At the r2SCAN with HSE06's shift level, amorphous Ti79Ta21 oxide (remark: a learned potential made the glass) shows a theoretical band gap energy by the Tauc method of 4.042 eV and a refractive index at 633 nm of 2.392.
According to DFT (r2SCAN), PdCu5Au6 (Cmmm) has a perceptual lightness L* of 83, an a* value of 0.00, a b* (CIELAB color) of 9 and a metric chroma C*_ab of 9.
According to r2SCAN+rVV10 shifted to the HSE06 gap, Tl3Y3NpSe8 (R-3m) has an ordinary-ray index of refraction at a wavelength of 589 nm of 2.85 and a n (E ∥ c, λ = 589 nm) of 2.80.
According to DFT (r2SCAN), orthorhombic Ir3NbTi4 (Pmmm, No. 47) has a rigidity modulus of 80.7 GPa, an E-modulus of 215 GPa, a ν of 0.33, a density of 11.7 g/cm^3, a bulk modulus B of 210 GPa and an A_U of 0.54.
At the DFT (r2SCAN) level, rhombohedral strontium hafnate (R-3c, No. 167) shows a Hf 5d orbital occupancy per atom of 1.8, an occupied Hf 5d band center relative to the valence band maximum of -2.72 eV, an O 2p orbital occupancy per atom of 5.1 and an occupied O 2p band center relative to the valence band maximum of -1.67 eV.
According to DFT (PBEsol), the (110) face of tetragonal Al4Ir5Hf (P4/mmm, No. 123) (8.4 Å film) has a vacuum work function of 4.88 eV.
According to DFT (r2SCAN), orthorhombic RuSbAs (Pmn2_1, No. 31) (at 300 K) has a 3rd-order/2nd-order force ratio in percent for thermal displacements with classical statistics of 13, a percentage contribution of four-phonon processes to the scattering of heat-carrying phonons of 5 and a coherence contribution to lattice thermal conductivity in percent of 0.00.
At the Boltzmann equation in r2SCAN+rVV10 level, tetragonal zinc germanium nitride (I-42d, No. 122) (temperature: 300) shows a mean phonon thermal conductivity κ_ph at 300 K calculated using r2SCAN with van der Waals corrections of 68.1 W/m·K, a lattice thermal conductivity along the least conductive direction at 300 K (BTE, r2SCAN) of 65.37 W/m·K, a κ_L,max/κ_L,min at 300 K (r2SCAN, BTE) of 1.12, a ⟨Γ/ω⟩ (phonon BTE, r2SCAN, 300 K) of 0.60 % and an off-diagonal share of the lattice thermal conductivity at 300 K from r2SCAN Boltzmann transport of 0.00 %.
At the HSE06+SOC level, mobile holes (h⁺) in vacancy-ordered double perovskite cesium hexachlorostannate shows a 300 K Seebeck coefficient when doped to 1e+18 carriers per cubic centimeter of 726 uV/K, a 300 K Seebeck coefficient when doped to 1e+19 carriers per cubic centimeter of 528 uV/K, a 300 K Seebeck coefficient when doped to 1e+20 carriers per cubic centimeter of 331 uV/K and a 300 K Seebeck coefficient when doped to 1e+21 carriers per cubic centimeter of 144 uV/K.
At the r2SCAN+SOC level, La2PtO4 (Cmce) (remark: The undoped crystal's own electrons and holes change the coefficient by 10 μV/K or more up to 10¹⁸ per cm³ at 600 K and up to 10²⁰ at 900 K, and the second set's often at heavier doping and lower temperature too. Those values, of which some even have their sign reversed, hang on the gap, and on giving electrons and holes the same relaxation time. r2SCAN usually makes a gap too narrow. HSE06 gives these bands a gap of 1.76 eV) shows a thermopower S (undoped, a direction, 600 K) of 724 uV/K, a thermopower S (undoped, a direction, 900 K) of 536 uV/K, an undoped thermopower at 600 K with ∇T along b of -164 uV/K, an undoped thermopower at 900 K with ∇T along b of -134 uV/K, a Seebeck coefficient along c at zero doping and T = 600 K of -160 uV/K and a Seebeck coefficient along c at zero doping and T = 900 K of -130 uV/K.
At the DFT (r2SCAN) level, monoclinic silver bismuth sulfide (C2/c, No. 15) shows a mean sound velocity (Debye average) of 1.53 km s⁻¹, a maximum sound velocity over all directions of 3.34 km s⁻¹, a lowest elastic wave velocity along any direction of 1.14 km s⁻¹, a Z_ac (polycrystalline) of 17.6 MRayl and a κ_min (Cahill, 300 K) of 0.36 W/m·K.
At the DFT (r2SCAN) level, rhombohedral Zr2GeC (R-3m, No. 166) shows a formation enthalpy of -0.88 eV per atom.